Computed values

When orthorhombic Bi4Se3S3 (Pmc21) is calculated with r²SCAN+D4, the net magnetic moment μ is 0.00 Bohr magnetons per atom.